Within PET-OMAD-S (machine-learned potential), BaCaCu (P4/nmm) is found to have a wavenumber of the lowest-lying optical phonon at the Brillouin zone centre (negative if imaginary) of 26.85 cm^-1.

Ag2InAsSe4 (P1) was studied in r2SCAN+rVV10 shifted to the HSE06 gap, where its long-wavelength index of refraction equals 3.71, its ε∞ equals 13.8, its optical constant n at 589 nm equals 4.40, its birefringence Δn at long wavelengths equals 0.356, its 589 nm birefringence equals 0.848 and its E_onset (direct absorption, α = 1/μm) equals 1.05 eV.

Within r2SCAN, Hf1 Sb1 (P213) is found to have a Bader partial charge averaged over Hf sites of 1.24 e and a Bader partial charge averaged over Sb sites of -1.24 e.

Within LDA, Hf5 In3 Mg3 Zr1 (P-1) (remark: doubtful: it includes the strain energy of another functional's geometry) is found to have a formation energy from the elements of -0.10 eV/atom.

Within r2SCAN, SrGaSn (P-6m2) is found to have a σ_abs/V for a small spherical nanoparticle in water at λ = 400–700 nm of 13 μm²/μm³ and a σ_abs/V for a small spherical nanoparticle in water at λ = 700–1350 nm of 12 μm²/μm³.

Within r2SCAN, B1 Cu1 O2 (I-42d) (calculated at 300 K) is found to have a third-order force as a percentage of the second-order force for classical thermal displacements of 14, a percentage of the inverse lifetime of heat-carrying phonons due to four-phonon collisions of 29 and a percentage contribution of tunneling to thermal conductivity of 11.

Al5 As1 P3 Sb1 (R3m) was studied in r2SCAN, where its wavenumber of the lowest-lying optical phonon at the Brillouin zone centre (negative if imaginary) equals 51.06 cm^-1.

V6PtAu (Pm-3) was studied in r2SCAN, where its ħω_p (intraband, unscreened) equals 2.53 eV, its lowest plasmon excitation energy equals 14.22 eV, its quasi-static Q_LSPR (−ε1/ε2) at 633 nm equals 0.17, its solar-weighted absorptance of an optically thick sample equals 35 %, its visible light transmission (VLT) through a 10 nm film equals 13 % and its ⟨ε2^inter⟩ (800–2500 nm) equals 56.

Hf2 Nd2 O5 S2 (I4/mmm) was studied in r2SCAN, where its in-plane electron effective mass m*ab equals 0.38 m_e and its electron effective mass me* along the c direction equals 34 m_e.

Ag1 Ir2 Mg3 Y3 (P-62m) was studied in r2SCAN, where its Re(ε) at 633 nm equals -4.6 and its ε2 at 633 nm equals 18.

Within r2SCAN, Ge2 Hf1 O7 Sr1 (C2) is found to have a vibrational free energy F_vib at T = 50 K of 70 meV per atom, a vibrational free energy F_vib at T = 100 K of 68 meV per atom, a vibrational free energy F_vib at T = 200 K of 58 meV per atom, a vibrational free energy F_vib at T = 298 K of 40 meV per atom, a vibrational free energy F_vib at T = 600 K of -49 meV per atom and a vibrational free energy F_vib at T = 1000 K of -221 meV per atom.

C1 Ge2 La3 Y1 (Immm) was studied in r2SCAN, where its bulk modulus B0 equals 64 GPa.

Within r2SCAN, Cd1 Mg3 O4 (Pmmm) is found to have a Mg phonon band center of 308 cm^-1, a Cd phonon band center of 159 cm^-1 and an O phonon band center of 400 cm^-1.

Within r2SCAN, TaV3Ru6 (P21/m) is found to have a Bader partial charge averaged over Ta sites of 1.30 e, a Bader partial charge averaged over V sites of 1.16 e and a Bader partial charge averaged over Ru sites of -0.80 e.

Within r2SCAN + SOC, n-type carriers in B2 C2 Mg1 (Pnnm) is found to have a maximum power factor per unit relaxation time (PF/τ) for Seebeck magnitudes ≥ 100 μV/K at 300 K of 17 ×10¹⁰ W/(m K² s).

Within r2SCAN, Ba1 Ni2 Si2(102) surface (I4/mmm) (spin-unpolarized) is found to have a WF of 3.84 eV.